Computed values

We ran r²SCAN on YPdSb2 (P4/nmm) and found that its incompressibility is 74 GPa.